Ni4AuAgIn6 (P2/m, #10) | GGA-PBEsol | density of states within about 0.4 eV of the Fermi level: 0.462 states/eV per atom
a-Fe73Hf15Si12 (at.%) | r²SCAN (remark: a learned potential made the glass) | density: 8.884 g/cm³ | mean coordination: 12.56 | mean bond length: 2.661 Å | formation energy: -0.071 eV/atom
Mg2Nb2O7 (P-1, #2), holes in the valence band | HSE06 + SOC | highest power factor over relaxation time (300 K): 8.9 ×10¹⁰ W/(m K² s) | highest power factor over relaxation time (600 K): 15 ×10¹⁰ W/(m K² s) | highest power factor over relaxation time (900 K): 16 ×10¹⁰ W/(m K² s)
V2MoGe6 (C222, #21) | r²SCAN | resistivity times mean free path along worst axis: 48.1 ×10⁻¹⁶ Ω m²